DFT results

| Formula | Symmetry | Case | Theory | Result |
|---|---|---|---|---|
| NbC(100) on MgB₂(101̄1) | - | - | r²SCAN+rVV10 | ideal work of separation 2.09 J/m^2; closest atomic contact across the interface 1.67 Å; contact potential 0.141 eV |
| Mo₂TaS₆ | #63 | - | r²SCAN | formation energy -1.0 eV per atom |
| ZnKSF | #186 | - | r²SCAN | atomic volume 20 Å3/atom |
| MgZn3Zr4Rh4 | I4mm | -0.8% uniaxial strain along [001] | HSE | atomic volume 17 Å3/atom |
| FrTlCl3 | Fm-3m | - | r²SCAN+rVV10 | francium electric field gradient (Vzz) 0.00 ×10²¹ V/m²; chlorine electric field gradient (Vzz) 13.7 ×10²¹ V/m²; EFG asymmetry parameter η at the Cl site 0.00; unsigned quadrupole coupling constant (QCC) of Cl 27.1 MHz; Cl NQR frequency ν_NQR (highest line) 13.6 MHz |
| AgNb₅ | #65 | +1.6% uniaxial strain along [001] | TASK | average DOS within approximately ±0.2 eV of the Fermi level 0.851 states/eV per atom |
| HfY₂S₅ | #63 | - | r²SCAN+rVV10 | conduction-band density-of-states effective mass 1.0 mₑ; Nc at room temperature 2.6e+19 per cm³; energy of the next conduction band above the lowest one 0.22 eV; effective mass of holes 0.75 mₑ; hole DOS effective mass 1.8 mₑ; effective DOS Nv (T = 300 K) 5.9e+19 per cm³ |
| yttrium francisite (YCu₃O₈Se₂Cl) | - | - | r²SCAN+U | shear modulus of elasticity 35 GPa; elastic modulus (E) 94 GPa |